PBE gives a (010) slab of LuGe (space group Cmcm) a work function of 2.85 eV.
PBE gives a (211) slab of B2 RhSm a work function of 3.00 eV.